DFT results

Sc2Pt3Si2 [Pbam, No. 55] was studied in r2SCAN (remark: metallic, and in good metals electrons carry most of the heat), where its ratio of bulk to shear moduli (K/G) equals 1.82, its longitudinal acoustic velocity equals 5.35 km s⁻¹, its transverse speed of sound equals 3.01 km s⁻¹, its mean sound speed equals 3.35 km s⁻¹, its T_Debye equals 396 K and its minimum lattice contribution to the thermal conductivity equals 1.0 W/m·K.
La5IrIn2 [Pbam, No. 55] was studied in r2SCAN (remark: metallic, and in good metals electrons carry most of the heat), where its ratio of bulk to shear moduli (K/G) equals 2.80, its longitudinal acoustic velocity equals 3.03 km s⁻¹, its transverse speed of sound equals 1.49 km s⁻¹, its mean sound speed equals 1.68 km s⁻¹, its T_Debye equals 156 K and its minimum lattice contribution to the thermal conductivity equals 0.33 W/m·K.
YMgCrS4 [Imma] was studied in r2SCAN, where its ratio of bulk to shear moduli (K/G) equals 2.51, its longitudinal acoustic velocity equals 5.85 km s⁻¹, its transverse speed of sound equals 2.98 km s⁻¹, its mean sound speed equals 3.34 km s⁻¹, its T_Debye equals 357 K and its minimum lattice contribution to the thermal conductivity equals 0.84 W/m·K.
Within r2SCAN+U, Ca2CoWO6 [R3] is found to have a ratio of bulk to shear moduli (K/G) of 2.26, a longitudinal acoustic velocity of 6.02 km s⁻¹, a transverse speed of sound of 3.17 km s⁻¹, a mean sound speed of 3.55 km s⁻¹, a T_Debye of 464 K and a minimum lattice contribution to the thermal conductivity of 1.3 W/m·K.
Within r2SCAN, Sc6Zr2N [C2/c, No. 15] (remark: metallic, and in good metals electrons carry most of the heat) is found to have a ratio of bulk to shear moduli (K/G) of 1.76, a longitudinal acoustic velocity of 5.78 km s⁻¹, a transverse speed of sound of 3.29 km s⁻¹, a mean sound speed of 3.65 km s⁻¹, a T_Debye of 390 K and a minimum lattice contribution to the thermal conductivity of 0.88 W/m·K.
Within r2SCAN+rVV10, Sr2CaSnN [P4/mmm, No. 123] (remark: metallic, and in good metals electrons carry most of the heat) is found to have a ratio of bulk to shear moduli (K/G) of 1.44, a longitudinal acoustic velocity of 4.74 km s⁻¹, a transverse speed of sound of 2.85 km s⁻¹, a mean sound speed of 3.15 km s⁻¹, a T_Debye of 314 K and a minimum lattice contribution to the thermal conductivity of 0.65 W/m·K.
Within r2SCAN+rVV10, BaSr2Pt [Cmcm] (remark: metallic, and in good metals electrons carry most of the heat) is found to have a ratio of bulk to shear moduli (K/G) of 1.96, a longitudinal acoustic velocity of 2.49 km s⁻¹, a transverse speed of sound of 1.37 km s⁻¹, a mean sound speed of 1.53 km s⁻¹, a T_Debye of 134 K and a minimum lattice contribution to the thermal conductivity of 0.25 W/m·K.
YCo4Sn2Ge4 [I-42m, No. 121] was studied in r2SCAN (remark: metallic, and in good metals electrons carry most of the heat), where its ratio of bulk to shear moduli (K/G) equals 1.99, its longitudinal acoustic velocity equals 5.30 km s⁻¹, its transverse speed of sound equals 2.91 km s⁻¹, its mean sound speed equals 3.24 km s⁻¹, its T_Debye equals 381 K and its minimum lattice contribution to the thermal conductivity equals 0.96 W/m·K.
Within r2SCAN, SrIrAl11 [C2/m, No. 12] (remark: metallic, and in good metals electrons carry most of the heat) is found to have a ratio of bulk to shear moduli (K/G) of 1.88, a longitudinal acoustic velocity of 5.97 km s⁻¹, a transverse speed of sound of 3.33 km s⁻¹, a mean sound speed of 3.71 km s⁻¹, a T_Debye of 427 K and a minimum lattice contribution to the thermal conductivity of 1.0 W/m·K.
Within r2SCAN, Li4PbPdO6 [C2, No. 5] is found to have a ratio of bulk to shear moduli (K/G) of 2.08, a longitudinal acoustic velocity of 4.96 km s⁻¹, a transverse speed of sound of 2.69 km s⁻¹, a mean sound speed of 3.00 km s⁻¹, a T_Debye of 414 K and a minimum lattice contribution to the thermal conductivity of 1.2 W/m·K.
AgSeS2O8 [C2/m, No. 12] was studied in r2SCAN+rVV10, where its ratio of bulk to shear moduli (K/G) equals 2.15, its longitudinal acoustic velocity equals 3.70 km s⁻¹, its transverse speed of sound equals 1.98 km s⁻¹, its mean sound speed equals 2.21 km s⁻¹, its T_Debye equals 277 K and its minimum lattice contribution to the thermal conductivity equals 0.75 W/m·K.
TiWAl6 [P4/mmm, No. 123] was studied in r2SCAN (remark: metallic, and in good metals electrons carry most of the heat), where its ratio of bulk to shear moduli (K/G) equals 1.29, its longitudinal acoustic velocity equals 7.19 km s⁻¹, its transverse speed of sound equals 4.43 km s⁻¹, its mean sound speed equals 4.89 km s⁻¹, its T_Debye equals 589 K and its minimum lattice contribution to the thermal conductivity equals 1.5 W/m·K.
Within r2SCAN+rVV10, CsNaTe [P4/nmm, No. 129] is found to have a ratio of bulk to shear moduli (K/G) of 2.35, a longitudinal acoustic velocity of 2.63 km s⁻¹, a transverse speed of sound of 1.37 km s⁻¹, a mean sound speed of 1.53 km s⁻¹, a T_Debye of 134 K and a minimum lattice contribution to the thermal conductivity of 0.26 W/m·K.
CaRuRh2Ga4 [R-3m, No. 166] was studied in r2SCAN (remark: metallic, and in good metals electrons carry most of the heat), where its ratio of bulk to shear moduli (K/G) equals 1.86, its longitudinal acoustic velocity equals 4.79 km s⁻¹, its transverse speed of sound equals 2.68 km s⁻¹, its mean sound speed equals 2.98 km s⁻¹, its T_Debye equals 347 K and its minimum lattice contribution to the thermal conductivity equals 0.86 W/m·K.
TiCoIr2 [P4/mmm, No. 123] was studied in r2SCAN (remark: metallic, and in good metals electrons carry most of the heat), where its ratio of bulk to shear moduli (K/G) equals 2.06, its longitudinal acoustic velocity equals 5.28 km s⁻¹, its transverse speed of sound equals 2.87 km s⁻¹, its mean sound speed equals 3.20 km s⁻¹, its T_Debye equals 400 K and its minimum lattice contribution to the thermal conductivity equals 1.1 W/m·K.
Within r2SCAN+rVV10, Tl4HgBr6 [P4/mnc] is found to have a ratio of bulk to shear moduli (K/G) of 2.14, a longitudinal acoustic velocity of 2.23 km s⁻¹, a transverse speed of sound of 1.20 km s⁻¹, a mean sound speed of 1.34 km s⁻¹, a T_Debye of 127 K and a minimum lattice contribution to the thermal conductivity of 0.26 W/m·K.
Within r2SCAN, Ca2CrPt7P3 [I-4m2] (remark: metallic, and in good metals electrons carry most of the heat) is found to have a ratio of bulk to shear moduli (K/G) of 2.85, a longitudinal acoustic velocity of 4.47 km s⁻¹, a transverse speed of sound of 2.19 km s⁻¹, a mean sound speed of 2.45 km s⁻¹, a T_Debye of 286 K and a minimum lattice contribution to the thermal conductivity of 0.75 W/m·K.
Within r2SCAN, La3Rh7Cu2 [R-3m, No. 166] (remark: metallic, and in good metals electrons carry most of the heat) is found to have a ratio of bulk to shear moduli (K/G) of 3.54, a longitudinal acoustic velocity of 4.57 km s⁻¹, a transverse speed of sound of 2.07 km s⁻¹, a mean sound speed of 2.34 km s⁻¹, a T_Debye of 267 K and a minimum lattice contribution to the thermal conductivity of 0.72 W/m·K.
ZrTiCSb [P-3m1, No. 164] was studied in r2SCAN (remark: metallic, and in good metals electrons carry most of the heat), where its ratio of bulk to shear moduli (K/G) equals 2.82, its longitudinal acoustic velocity equals 5.50 km s⁻¹, its transverse speed of sound equals 2.70 km s⁻¹, its mean sound speed equals 3.03 km s⁻¹, its T_Debye equals 355 K and its minimum lattice contribution to the thermal conductivity equals 0.94 W/m·K.
C7H8N2O2 [P-1, No. 2] was studied in r2SCAN+rVV10, where its ratio of bulk to shear moduli (K/G) equals 2.17, its longitudinal acoustic velocity equals 3.67 km s⁻¹, its transverse speed of sound equals 1.96 km s⁻¹, its mean sound speed equals 2.19 km s⁻¹, its T_Debye equals 312 K and its minimum lattice contribution to the thermal conductivity equals 0.97 W/m·K.
Within r2SCAN, ErPdAs [Pnma] (remark: metallic, and in good metals electrons carry most of the heat) is found to have a ratio of bulk to shear moduli (K/G) of 2.10, a longitudinal acoustic velocity of 4.36 km s⁻¹, a transverse speed of sound of 2.36 km s⁻¹, a mean sound speed of 2.63 km s⁻¹, a T_Debye of 295 K and a minimum lattice contribution to the thermal conductivity of 0.72 W/m·K.
C12H16AuNS [P-1, No. 2] was studied in r2SCAN+rVV10, where its ratio of bulk to shear moduli (K/G) equals 2.10, its longitudinal acoustic velocity equals 2.86 km s⁻¹, its transverse speed of sound equals 1.54 km s⁻¹, its mean sound speed equals 1.72 km s⁻¹, its T_Debye equals 241 K and its minimum lattice contribution to the thermal conductivity equals 0.73 W/m·K.
Within r2SCAN, Ba2Sr(AsO4)2 [R-3m] is found to have a ratio of bulk to shear moduli (K/G) of 2.16, a longitudinal acoustic velocity of 4.95 km s⁻¹, a transverse speed of sound of 2.65 km s⁻¹, a mean sound speed of 2.96 km s⁻¹, a T_Debye of 355 K and a minimum lattice contribution to the thermal conductivity of 0.92 W/m·K.
MgRuTeO6 [P42nm] was studied in r2SCAN, where its ratio of bulk to shear moduli (K/G) equals 1.83, its longitudinal acoustic velocity equals 7.56 km s⁻¹, its transverse speed of sound equals 4.25 km s⁻¹, its mean sound speed equals 4.73 km s⁻¹, its T_Debye equals 636 K and its minimum lattice contribution to the thermal conductivity equals 1.8 W/m·K.
Within r2SCAN, Mg8SnBi2 [C2/m, No. 12] (remark: metallic, and in good metals electrons carry most of the heat) is found to have a ratio of bulk to shear moduli (K/G) of 2.44, a longitudinal acoustic velocity of 3.68 km s⁻¹, a transverse speed of sound of 1.90 km s⁻¹, a mean sound speed of 2.12 km s⁻¹, a T_Debye of 219 K and a minimum lattice contribution to the thermal conductivity of 0.50 W/m·K.
Ca3In2Ge4 [C2/m] was studied in r2SCAN (remark: metallic, and in good metals electrons carry most of the heat), where its ratio of bulk to shear moduli (K/G) equals 2.07, its longitudinal acoustic velocity equals 4.14 km s⁻¹, its transverse speed of sound equals 2.24 km s⁻¹, its mean sound speed equals 2.50 km s⁻¹, its T_Debye equals 257 K and its minimum lattice contribution to the thermal conductivity equals 0.57 W/m·K.
Within r2SCAN+rVV10, Ba3YInS6 [R-3c, No. 167] is found to have a ratio of bulk to shear moduli (K/G) of 1.76, a longitudinal acoustic velocity of 4.57 km s⁻¹, a transverse speed of sound of 2.60 km s⁻¹, a mean sound speed of 2.89 km s⁻¹, a T_Debye of 288 K and a minimum lattice contribution to the thermal conductivity of 0.61 W/m·K.
Ta2VB6 [P6/mmm] was studied in r2SCAN (remark: metallic, and in good metals electrons carry most of the heat), where its ratio of bulk to shear moduli (K/G) equals 1.29, its longitudinal acoustic velocity equals 7.55 km s⁻¹, its transverse speed of sound equals 4.66 km s⁻¹, its mean sound speed equals 5.14 km s⁻¹, its T_Debye equals 745 K and its minimum lattice contribution to the thermal conductivity equals 2.2 W/m·K.
Y3MgPd2 [P4/mmm, No. 123] was studied in r2SCAN (remark: metallic, and in good metals electrons carry most of the heat), where its ratio of bulk to shear moduli (K/G) equals 2.67, its longitudinal acoustic velocity equals 3.92 km s⁻¹, its transverse speed of sound equals 1.96 km s⁻¹, its mean sound speed equals 2.20 km s⁻¹, its T_Debye equals 228 K and its minimum lattice contribution to the thermal conductivity equals 0.53 W/m·K.
MgHfRhGa [F-43m, No. 216] was studied in r2SCAN (remark: metallic, and in good metals electrons carry most of the heat), where its ratio of bulk to shear moduli (K/G) equals 3.15, its longitudinal acoustic velocity equals 4.45 km s⁻¹, its transverse speed of sound equals 2.10 km s⁻¹, its mean sound speed equals 2.36 km s⁻¹, its T_Debye equals 275 K and its minimum lattice contribution to the thermal conductivity equals 0.74 W/m·K.
Fe3Co [Imma, No. 74] was studied in r2SCAN (remark: metallic, and in good metals electrons carry most of the heat), where its ratio of bulk to shear moduli (K/G) equals 1.96, its transverse speed of sound equals 3.48 km s⁻¹, its mean sound speed equals 3.88 km s⁻¹, its T_Debye equals 512 K and its minimum lattice contribution to the thermal conductivity equals 1.5 W/m·K.
Y2CuSn2 [C2/m, No. 12] was studied in r2SCAN (remark: metallic, and in good metals electrons carry most of the heat), where its ratio of bulk to shear moduli (K/G) equals 1.82, its longitudinal acoustic velocity equals 4.48 km s⁻¹, its transverse speed of sound equals 2.52 km s⁻¹, its mean sound speed equals 2.80 km s⁻¹, its T_Debye equals 290 K and its minimum lattice contribution to the thermal conductivity equals 0.64 W/m·K.